Computed values

the Mo₂B–Ga₂AsSb (001) interface was studied in r2SCAN with HSE06 band edges (remark: this method failed its lab check), where its n-type barrier height equals 0.29 eV and its p-type barrier height equals 0.12 eV.
the fcc Cu (100)/cubic ScN (100) contact was studied in r2SCAN+rVV10 with HSE06 band edges (remark: this method failed a lab check: a barrier's change between two metals on one substrate), where its n-type barrier height equals 0.0677 eV and its p-type barrier height equals 0.856 eV.
the rhombohedral Pt₂Te₃ (0001)/trigonal SnSe₂ (0001) contact was studied in r2SCAN+rVV10 with HSE06 band edges (remark: this method failed a lab check: a barrier's change between two metals on one substrate), where its n-type barrier height equals 0.43 eV and its p-type barrier height equals 0.84 eV.
the HfSn–diamond (100) interface was studied in r2SCAN with HSE06 band edges (remark: this method failed its lab check), where its n-type barrier height equals 3.95 eV and its p-type barrier height equals 1.35 eV.